1. thallium lead mercury chloride Tl2PbHgCl6 [R3]: r²SCAN+rVV10 mean electron effective mass 0.47 m_e
2. LuSCl [Pmmn]: r²SCAN+rVV10 electrons per atom (filled shells, Lu 5d) 1.8, electrons per atom (filled shells, Lu 4f) 14, band centre from the valence band top (filled shells, Lu 4f) -3.57 eV, electrons per atom (filled shells, S 3p) 4.7, band centre from the valence band top (filled shells, S 3p) -1.68 eV, electrons per atom (filled shells, Cl 3p) 5.4
3. Bi8In3Nb4WO28 [P1]: r²SCAN volume 14.3 Å³/atom
4. cuprite (cuprous oxide), Zn dopant on a Cu site complexed with a Cu-site vacancy: r²SCAN binding energy (positive if they attract) (Zn_Cu(+1) + v_Cu(-1) → Zn_Cu–v_Cu(0)) 1.30 eV